1T-HfS2 (space group P-3m1), electrons / PBEsol on HSE06 bands (remark: The power factor isn't converged with the carriers' mesh of wavevectors) / conductivity mass at 300 K (a) 0.47 m_e / conductivity mass at 300 K (c) 2.9 m_e